Calculated properties

formula  symmetry  functional  average interband ε₂ between 800 and 2500 nm
HfV3B4  Pmm2  DFT-r2SCAN  37
Nb4AuZnC2  P-6m2  DFT-r2SCAN  37
Ti2TaIn  P4/mmm  DFT-r2SCAN  33
Ti4WCo5  P4/mmm  DFT-r2SCAN  24
WMnCoIr  Pmmm  DFT-r2SCAN  38
RhPt2Cu  R-3m  DFT-r2SCAN  75
Ca2LaMgN  P4/mmm  r2SCAN+rVV10  18
Rh4Sn3Si  Pm  DFT-r2SCAN  19
Sc4MgRh2Ga  R-3m  DFT-r2SCAN  36
TaRuRhPt  Pmmm  DFT-r2SCAN  30
La2RuB10  Pbam  DFT-r2SCAN  11
YPd2Ge  Pnma  DFT-r2SCAN  31
SrZnGaGe2  I-4m2  DFT-r2SCAN  24
Sc4AgGa2Al  R-3m  DFT-r2SCAN  22
Rh2HfGa  P4/mmm  DFT-r2SCAN  18
CeNiGa  P-62m  DFT-r2SCAN  43